DFT results

## La2MgAu4Zn3 (P-4m2)
DFT (r2SCAN) results
convex hull distance ΔE_hull: 39 meV/atom
atomisation energy per atom: 3.39 eV/atom
density of states at the Fermi level: 0.65 per eV per atom
bare Sommerfeld coefficient: 15.3 mJ/(mol K²)
calculated density: 10.06 g cm⁻³
ΔE_f with SOC: -0.644 eV/atom

## Ti4Mo3Ir (Pmmm, no. 47)
DFT (r2SCAN) results
convex hull distance ΔE_hull: 72 meV/atom
atomisation energy per atom: 5.68 eV/atom
density of states at the Fermi level: 1.11 per eV per atom
bare Sommerfeld coefficient: 21.04 mJ/(mol K²)
calculated density: 9.06 g cm⁻³
ΔE_f with SOC: -0.335 eV/atom

## SrNbNiAs2 (I-4m2, no. 119)
PBEsol+DMFT results
Sommerfeld constant: 11.940 mJ/(mol K²)

## NiSbSn (R-3m)
PBEsol+DMFT results
Sommerfeld constant: 3.990 mJ/(mol K²)

## spinel Co3S4
DFT (r2SCAN) results
vibrational entropy at 50 K: 5.6 J/(mol K)
vibrational entropy at 100 K: 30.1 J/(mol K)
vibrational entropy at 200 K: 95.9 J/(mol K)
vibrational entropy at 298 K: 151.2 J/(mol K)
vibrational entropy at 600 K: 263.2 J/(mol K)
vibrational entropy at 1000 K: 350.7 J/(mol K)
observed: standard entropy = 184.6 J/(mol K) (298 K)

## Gd3Ni (Pnma, no. 62)
DFT (r2SCAN) results
convex hull distance ΔE_hull: 6 meV/atom
atomisation energy per atom: 4.34 eV/atom
density of states at the Fermi level: 1.01 per eV per atom
bare Sommerfeld coefficient: 9.56 mJ/(mol K²)
calculated density: 8.07 g cm⁻³

## Sc2Ti2Sn2N (I4/mmm, no. 139), (001) face, slab thickness = 7.4 Å
PBEsol+DMFT results
Sommerfeld constant: 12.789 mJ/(mol K²)

## a-In–Ge–Se (13 at.% In, 15 at.% Ge and 72 at.% Se)
r2SCAN+rVV10 results
remark: a learned potential made the glass
S_vib(300 K): 5.02 k_B per atom
zero-point energy (ZPE): 26.1 meV/atom

## EuTa2N4 (Cmcm, no. 63)
DFT (r2SCAN) results
convex hull distance ΔE_hull: 0.0 meV/atom
atomisation energy per atom: 6.73 eV/atom
density of states at the Fermi level: 0.47 per eV per atom
bare Sommerfeld coefficient: 7.77 mJ/(mol K²)
calculated density: 11.16 g cm⁻³
ΔE_f with SOC: -1.409 eV/atom

## PtTe2 (R-3m, no. 166)
r2SCAN+rVV10 results
convex hull distance ΔE_hull: 26 meV/atom
atomisation energy per atom: 4.11 eV/atom
density of states at the Fermi level: 0.24 per eV per atom
bare Sommerfeld coefficient: 1.71 mJ/(mol K²)
calculated density: 9.19 g cm⁻³
ΔE_f with SOC: -0.378 eV/atom
observed: PtTe2 (P-3m1): formation enthalpy = -14 kcal/mol (298 K); PtTe2 (moncheite, P-3m1): density = 10.16 g/cm³

## AgInSiSe4 (I-4)
r2SCAN+rVV10 results
vibrational entropy at 50 K: 45.5 J/(mol K)
vibrational entropy at 100 K: 109.2 J/(mol K)
vibrational entropy at 200 K: 202.3 J/(mol K)
vibrational entropy at 298 K: 265.3 J/(mol K)
vibrational entropy at 600 K: 382.2 J/(mol K)
vibrational entropy at 1000 K: 470.4 J/(mol K)

## Mg2NbCo5B2 (P4/mbm, no. 127)
DFT (r2SCAN) results
convex hull distance ΔE_hull: 138 meV/atom
atomisation energy per atom: 4.70 eV/atom
density of states at the Fermi level: 0.30 per eV per atom
bare Sommerfeld coefficient: 7.0 mJ/(mol K²)
calculated density: 6.81 g cm⁻³

## Ti3RhIr2 (P4/mmm, no. 123)
DFT (r2SCAN) results
convex hull distance ΔE_hull: 26 meV/atom
atomisation energy per atom: 6.51 eV/atom
density of states at the Fermi level: 0.89 per eV per atom
bare Sommerfeld coefficient: 12.60 mJ/(mol K²)
calculated density: 11.8 g cm⁻³
ΔE_f with SOC: -0.886 eV/atom

## FeAu2F8 (P21/c)
r2SCAN+U results
convex hull distance ΔE_hull: 79 meV/atom
density of states at the Fermi level: 0.28 per eV per atom
bare Sommerfeld coefficient: 7.2 mJ/(mol K²)
calculated density: 6.36 g cm⁻³
ΔE_f with SOC: -1.611 eV/atom

## Ba2MgPt4Sn3 (P-4m2, no. 115)
DFT (r2SCAN) results
convex hull distance ΔE_hull: 51 meV/atom
atomisation energy per atom: 4.68 eV/atom
density of states at the Fermi level: 0.58 per eV per atom
bare Sommerfeld coefficient: 13.6 mJ/(mol K²)
calculated density: 9.94 g cm⁻³
ΔE_f with SOC: -0.822 eV/atom

## Li4CrU3S8 (C2/m, no. 12)
DFT (r2SCAN) results
convex hull distance ΔE_hull: 50 meV/atom
atomisation energy per atom: 4.72 eV/atom
density of states at the Fermi level: 0.19 per eV per atom
bare Sommerfeld coefficient: 7.2 mJ/(mol K²)
calculated density: 5.37 g cm⁻³
ΔE_f with SOC: -1.602 eV/atom

## MnS2 (P63/mmc)
PBEsol+DMFT results
Sommerfeld constant: 21.390 mJ/(mol K²)

## CaAs2O6 (P-31m, no. 162)
DFT-PBEsol results
lowest optical phonon frequency at Γ (imaginary shown as negative): 188.7 cm^-1
orientation-averaged linear thermal expansion coefficient α_L(300 K): 6.804 ×10⁻⁶ K⁻¹
thermodynamic Grüneisen parameter γ_th at 300 K: 0.928
constant-pressure heat capacity at 300 K: 159.48 J/(mol K)
entropy at 298.15 K: 142.83 J/(mol K)

## La5Ir3In2 (I213)
DFT (r2SCAN) results
convex hull distance ΔE_hull: 2 meV/atom
atomisation energy per atom: 5.34 eV/atom
density of states at the Fermi level: 1.11 per eV per atom
bare Sommerfeld coefficient: 26.2 mJ/(mol K²)
calculated density: 9.37 g cm⁻³
ΔE_f with SOC: -0.747 eV/atom

## FeCo2Si6 (P-3m1, no. 164)
r2SCAN, harmonic results
ratio of the frequencies just above and just below the lowest phonon gap in r2SCAN (1 for a gapless spectrum): 1
E_ZPE (r2SCAN): 51.3 meV/atom
lattice vibrational entropy (r2SCAN, T = 298 K): 198.9 J/(mol K)

## Ca2ZnN2 (I4/mmm)
DFT (r2SCAN) results
heat capacity at constant volume (50 K): 15.5 J/(mol K)
heat capacity at constant volume (100 K): 50.0 J/(mol K)
heat capacity at constant volume (200 K): 87.5 J/(mol K)
heat capacity at constant volume (298 K): 103.5 J/(mol K)
heat capacity at constant volume (600 K): 118.5 J/(mol K)
heat capacity at constant volume (1000 K): 122.5 J/(mol K)

## Ti2PtAl (Immm, no. 71)
DFT (r2SCAN) results
convex hull distance ΔE_hull: 33 meV/atom
atomisation energy per atom: 5.43 eV/atom
density of states at the Fermi level: 0.65 per eV per atom
bare Sommerfeld coefficient: 6.12 mJ/(mol K²)
calculated density: 8.43 g cm⁻³
ΔE_f with SOC: -0.771 eV/atom

## Mg5RhIn2 (Amm2, no. 38)
PBEsol+DMFT results
Sommerfeld constant: 7.480 mJ/(mol K²)

## Y5InGe2 (I4/mcm)
DFT (r2SCAN) results
convex hull distance ΔE_hull: 9 meV/atom
atomisation energy per atom: 4.64 eV/atom
density of states at the Fermi level: 0.52 per eV per atom
bare Sommerfeld coefficient: 9.76 mJ/(mol K²)
calculated density: 5.48 g cm⁻³

## YCo2Rh2B4 (P4_2mc, no. 105)
DFT (r2SCAN) results
convex hull distance ΔE_hull: 81 meV/atom
atomisation energy per atom: 5.96 eV/atom
density of states at the Fermi level: 0.29 per eV per atom
bare Sommerfeld coefficient: 6.21 mJ/(mol K²)
calculated density: 7.83 g cm⁻³

## ScCrTe4 (Imma, no. 74)
r2SCAN+rVV10 results
convex hull distance ΔE_hull: 124 meV/atom
atomisation energy per atom: 3.66 eV/atom
density of states at the Fermi level: 0.36 per eV per atom
bare Sommerfeld coefficient: 5.10 mJ/(mol K²)
calculated density: 5.92 g cm⁻³
ΔE_f with SOC: -0.672 eV/atom

## Zr2Rh (Pnma, no. 62)
DFT (r2SCAN) results
convex hull distance ΔE_hull: 0.0 meV/atom
atomisation energy per atom: 6.20 eV/atom
density of states at the Fermi level: 0.77 per eV per atom
bare Sommerfeld coefficient: 5.43 mJ/(mol K²)
calculated density: 7.79 g cm⁻³

## CoNi6Cu5 (Immm, no. 71)
PBEsol+DMFT results
Sommerfeld constant: 155.3 mJ/(mol K²)

## PbSiO4 (P2/c, no. 13)
DFT-PBEsol results
lowest optical phonon frequency at Γ (imaginary shown as negative): 96.44 cm^-1
orientation-averaged linear thermal expansion coefficient α_L(300 K): 6.159 ×10⁻⁶ K⁻¹
thermodynamic Grüneisen parameter γ_th at 300 K: 1.199
constant-pressure heat capacity at 300 K: 106.44 J/(mol K)
entropy at 298.15 K: 98.04 J/(mol K)

## MgNi6In5 (Immm, no. 71)
DFT (r2SCAN) results
convex hull distance ΔE_hull: 70 meV/atom
atomisation energy per atom: 3.61 eV/atom
density of states at the Fermi level: 0.45 per eV per atom
bare Sommerfeld coefficient: 12.6 mJ/(mol K²)
calculated density: 8.83 g cm⁻³

## CdSc2S4 thiospinel
DFT (r2SCAN) results
vibrational entropy at 50 K: 18.2 J/(mol K)
vibrational entropy at 100 K: 60.2 J/(mol K)
vibrational entropy at 200 K: 141.4 J/(mol K)
vibrational entropy at 298 K: 201.6 J/(mol K)
vibrational entropy at 600 K: 317.1 J/(mol K)
vibrational entropy at 1000 K: 405.3 J/(mol K)

## MgVF6 (P-1, no. 2)
r2SCAN+U results
vibrational entropy at 50 K: 11.2 J/(mol K)
vibrational entropy at 100 K: 43.2 J/(mol K)
vibrational entropy at 200 K: 114.4 J/(mol K)
vibrational entropy at 298 K: 172.8 J/(mol K)
vibrational entropy at 600 K: 296.0 J/(mol K)
vibrational entropy at 1000 K: 394.4 J/(mol K)